First-principles data

tetragonal GaPaMoO$_{6}$ [P4$_{2}$nm] by r²SCAN shifted to the HSE06 gap → ordinary index n$_{o}$ at 589 nm (E ⊥ c) 2.44, n (E ∥ c, λ = 589 nm) 2.46
rhombohedral KAsP$_{2}$O$_{8}$ [R$\bar{3}$] by r²SCAN shifted to the HSE06 gap → ordinary index n$_{o}$ at 589 nm (E ⊥ c) 1.63, n (E ∥ c, λ = 589 nm) 1.68
monoclinic PbCPH$_{6}$Br$_{3}$ [Pm] by r²SCAN+rVV10 shifted to the HSE06 gap → refractive index for 589 nm light polarised at an angle of 36° to the a-axis 2.21, refractive index n along [010] at λ = 589 nm 2.26, RI at 589 nm (31° from the c axis) 2.30
monoclinic AsPO$_{5}$ [C2/c] by r²SCAN shifted to the HSE06 gap → refractive index for 589 nm light polarised at an angle of 4° to the a-axis 1.78, refractive index n along [010] at λ = 589 nm 1.80, index of refraction at 589 nm almost perpendicular to the ab-plane 1.82
rhombohedral Rb$_{2}$Na$_{2}$CdP$_{2}$ [R$\bar{3}$m] by r²SCAN+rVV10 shifted to the HSE06 gap → ordinary index n$_{o}$ at 589 nm (E ⊥ c) 2.57, n (E ∥ c, λ = 589 nm) 3.22
monoclinic Ba$_{2}$NpO$_{5}$ [C2/c] by r²SCAN shifted to the HSE06 gap → n (E ∥ c, λ = 589 nm) 1.93, refractive index n along [010] at λ = 589 nm 1.98, refractive index at 589 nm normal to the bc plane 2.01
orthorhombic Cs$_{2}$CuMoS$_{4}$ [Fddd] by r²SCAN+rVV10 shifted to the HSE06 gap → RI at 589 nm (along a) 2.88, refractive index n along [010] at λ = 589 nm 2.09, n (E ∥ c, λ = 589 nm) 1.86
MgMn2(PO4)2 [Amm2] by r²SCAN+U shifted to the HSE06 gap → RI at 589 nm (along a) 1.71, refractive index n along [010] at λ = 589 nm 1.71, n (E ∥ c, λ = 589 nm) 1.72
C4H10O3S [P21/c] by r²SCAN+rVV10 shifted to the HSE06 gap → refractive index n along [010] at λ = 589 nm 1.60, refractive index for 589 nm light polarised at an angle of 17° to the a-axis 1.66, RI at 589 nm (51° from the c axis) 1.66
orthorhombic Ba$_{2}$SrBi$_{2}$ [Cmc2$_{1}$] by r²SCAN shifted to the HSE06 gap + SOC → RI at 589 nm (along a) 3.54, refractive index n along [010] at λ = 589 nm 3.98, n (E ∥ c, λ = 589 nm) 3.74
triclinic Cs$_{2}$LiNp$_{3}$S$_{8}$ [P1] by r²SCAN+rVV10 shifted to the HSE06 gap → principal refractive index at 589 nm (27° from b) 2.01, index of refraction at 589 nm almost perpendicular to the ab-plane 2.18, refractive index for 589 nm light polarised at an angle of 4° to the a-axis 2.76
rhombohedral Lu$_{2}$CI$_{2}$ [R$\bar{3}$m] by r²SCAN shifted to the HSE06 gap + SOC → ordinary index n$_{o}$ at 589 nm (E ⊥ c) 3.13, n (E ∥ c, λ = 589 nm) 2.96
rhombohedral AuCrTe$_{2}$ [R$\bar{3}$m] by r²SCAN+rVV10 shifted to the HSE06 gap → ordinary index n$_{o}$ at 589 nm (E ⊥ c) 3.49, n (E ∥ c, λ = 589 nm) 4.42
orthorhombic CsRhF$_{5}$ [Imma] by r²SCAN shifted to the HSE06 gap → RI at 589 nm (along a) 1.72, refractive index n along [010] at λ = 589 nm 1.68, n (E ∥ c, λ = 589 nm) 1.68
triclinic Ag$_{2}$RhV$_{2}$S$_{6}$ [P$\bar{1}$] by r²SCAN shifted to the HSE06 gap → index of refraction at 589 nm almost perpendicular to the ab-plane 3.14, principal refractive index at 589 nm (14° from b) 3.62, refractive index for 589 nm light polarised at an angle of 40° to the a-axis 4.01
orthorhombic K$_{3}$LiP$_{2}$O$_{7}$ [C222$_{1}$] by r²SCAN shifted to the HSE06 gap → RI at 589 nm (along a) 1.55, refractive index n along [010] at λ = 589 nm 1.55, n (E ∥ c, λ = 589 nm) 1.54
orthorhombic ScInS$_{3}$ [Cmc2$_{1}$] by r²SCAN+rVV10 shifted to the HSE06 gap → RI at 589 nm (along a) 2.66, refractive index n along [010] at λ = 589 nm 2.51, n (E ∥ c, λ = 589 nm) 2.75
trigonal BaInVF$_{6}$ [P3m1] by r²SCAN+U shifted to the HSE06 gap → ordinary index n$_{o}$ at 589 nm (E ⊥ c) 1.76, n (E ∥ c, λ = 589 nm) 1.72
monoclinic Rb$_{2}$WO$_{2}$F$_{4}$ [C2/m] by r²SCAN shifted to the HSE06 gap → RI at 589 nm (30° from the c axis) 1.58, refractive index n along [010] at λ = 589 nm 1.59, refractive index for 589 nm light polarised at an angle of 31° to the a-axis 1.94
Na4Cu3FeO8 [R-3m] by r²SCAN+U shifted to the HSE06 gap → ordinary index n$_{o}$ at 589 nm (E ⊥ c) 2.84, n (E ∥ c, λ = 589 nm) 2.30
Ba3Bi(BO3)3 [R-3] by r²SCAN shifted to the HSE06 gap + SOC → ordinary index n$_{o}$ at 589 nm (E ⊥ c) 1.92, n (E ∥ c, λ = 589 nm) 1.97
MgGe3Br8 [R-3m] by r²SCAN+rVV10 shifted to the HSE06 gap → ordinary index n$_{o}$ at 589 nm (E ⊥ c) 2.45, n (E ∥ c, λ = 589 nm) 2.34
Li2Sc2NpS6 [C2/m] by r²SCAN shifted to the HSE06 gap → refractive index n for 589 nm light polarised normal to (001) 2.34, RI at 589 nm (along a) 2.58, refractive index n along [010] at λ = 589 nm 2.59
monoclinic MgInVCl$_{6}$ [C2] by r²SCAN+U+rVV10 shifted to the HSE06 gap → RI at 589 nm (36° from the c axis) 1.75, refractive index for 589 nm light polarised at an angle of 36° to the a-axis 1.97, refractive index n along [010] at λ = 589 nm 2.14
monoclinic BaFeCr$_{2}$O$_{8}$ [C2/m] by r²SCAN+U shifted to the HSE06 gap → refractive index for 589 nm light polarised at an angle of 28° to the a-axis 1.47, RI at 589 nm (23° from the c axis) 2.13, refractive index n along [010] at λ = 589 nm 2.19
triclinic C$_{32}$H$_{26}$CoF$_{6}$N$_{2}$O$_{6}$ [P$\bar{1}$] by r²SCAN+rVV10 shifted to the HSE06 gap → RI at 589 nm (51° from the c axis) 1.60, principal refractive index at 589 nm (46° from b) 1.69, refractive index for 589 nm light polarised at an angle of 37° to the a-axis 1.99
triclinic Fe$_{6}$OF$_{11}$ [P1] by r²SCAN+U shifted to the HSE06 gap → refractive index for 589 nm light polarised at an angle of 38° to the a-axis 1.62, RI at 589 nm (35° from the c axis) 1.64, principal refractive index at 589 nm (38° from b) 1.78
trigonal RbPbSbBr$_{6}$ [P312] by r²SCAN+rVV10 shifted to the HSE06 gap → ordinary index n$_{o}$ at 589 nm (E ⊥ c) 2.18, n (E ∥ c, λ = 589 nm) 2.15
trigonal Ca$_{10}$(PO$_{4}$)$_{6}$Te [P$\bar{3}$] by r²SCAN shifted to the HSE06 gap → ordinary index n$_{o}$ at 589 nm (E ⊥ c) 1.77, n (E ∥ c, λ = 589 nm) 1.79
triclinic CdFe$_{3}$(CO$_{3}$)$_{4}$ [P1] by r²SCAN+U shifted to the HSE06 gap → principal refractive index at 589 nm (64° from b) 1.66, RI at 589 nm (28° from the c axis) 1.89, refractive index for 589 nm light polarised at an angle of 30° to the a-axis 1.89
hexagonal calcium hydroxybromide [P6$_{3}$mc] by r²SCAN shifted to the HSE06 gap → ordinary index n$_{o}$ at 589 nm (E ⊥ c) 1.78, n (E ∥ c, λ = 589 nm) 1.79
C19H13N5O2 [Cc] by r²SCAN+rVV10 shifted to the HSE06 gap → n (E ∥ c, λ = 589 nm) 1.70, refractive index n along [010] at λ = 589 nm 1.83, refractive index at 589 nm normal to the bc plane 1.94